Calculated properties

| Formula | Symmetry | Case | Functional | Remark | Result |
|---|---|---|---|---|---|
| tetragonal Hf₂PdCu | P4/mmm, No. 123 | Mo-on-Hf substitution, on 1 of 16 sublattice sites | r²SCAN | - | substitution energy 0.88 eV |
| rhombohedral MgSc₂HfO₆ | R3, No. 146 | holes | HSE06 with spin–orbit coupling | The holes are so heavy that they may hop rather than move in bands, which the calculation assumes | Seebeck coefficient at 300 K (doping 1e+18 per cm³) 800 μV/K; Seebeck coefficient at 300 K (doping 1e+19 per cm³) 601 μV/K; Seebeck coefficient at 300 K (doping 1e+20 per cm³) 405 μV/K; Seebeck coefficient at 300 K (doping 1e+21 per cm³) 220 μV/K |
| hexagonal Ca₅Pb₃ | P6₃mc, No. 186 | - | r²SCAN | - | energy above hull 15 meV/atom; cohesive energy 3.04 eV/atom; density 5.12 g/cm³; formation energy with spin-orbit coupling -0.712 eV/atom |
| tetragonal Cu₂FeSiS₄ | I4̄2m, No. 121 | - | r²SCAN | - | highest phonon frequency 513 cm-1; highest longitudinal phonon frequency at gamma 513 cm-1; mean phonon frequency 240 cm-1; Debye temperature of the mean phonon frequency 461 K; widest phonon gap 107 cm-1; zero point energy 44.7 meV/atom |